Simulation summary

glassy La15.3Si14.6Y3.6Ti2.9O63.5; HSE06 hybrid DFT (remark: a learned potential made the glass); calculated E_gap (incl. tail states) 5.218 eV
glassy Si17.2Al11La8.4O63.4; HSE06 hybrid DFT (remark: a learned potential made the glass); calculated E_gap (incl. tail states) 5.646 eV